{"formula": "NaTlS", "sg": "#156", "xc": "SCAN+rVV10", "cell volume (Z = 1) [Å³]": 77.99}
{"formula": "KCaBi", "sg": "#62", "xc": "r2SCAN", "unit cell volume (12 atoms) [Å³]": 455.3, "volume per atom [Å³]": 37.94}
{"formula": "C21H12OSe2", "sg": "P2/c", "xc": "rVV10", "remark": "doubtful: the cells may differ in a second way, such as a distortion that only some of them made, so their differences needn't come from the stated change", "cell volume V (72 atoms) [Å³]": 763.1}
{"formula": "Mg3Pt2Ga4", "sg": "C2/m", "xc": "PBEsol", "volume of the unit cell (Z = 2) [Å³]": 301.4}
{"formula": "GdZrO4", "sg": "#2", "xc": "r2SCAN", "unit cell volume [Å³]": 452.9, "number of atoms in the cell": 36}
{"formula": "ordered Mg0.75Cd0.25O", "sg": "#187", "xc": "revTPSS", "unit cell volume (8 atoms) [Å³]": 101.0}
{"formula": "Al5N2As3", "sg": "#119", "xc": "r2SCAN", "conventional cell volume (20 atoms) [Å³]": 335.5, "volume per atom [Å³]": 16.77}
{"formula": "Ca4Re7O28", "sg": "#15", "xc": "r2SCAN", "cell volume (156 atoms) [Å³]": 2282}
{"formula": "HfNbCN", "sg": "#5", "xc": "r2SCAN", "cell volume V [Å³]": 368.8, "number of atoms in the cell": 32}
{"formula": "ScB3N4", "sg": "#115", "xc": "GFN1-xTB (tight binding)", "volume of the unit cell (8 atoms) [Å³]": 56.43}
{"formula": "MgHfZnCd", "sg": "#47", "xc": "r2SCAN", "unit cell volume (4 atoms) [Å³]": 76.04}
{"formula": "BaSrCeSnO6", "sg": "Pmmm", "xc": "PBEsol", "conventional cell volume [Å³]": 153.6, "number of atoms in the cell": 10, "volume per atom [Å³]": 15.36}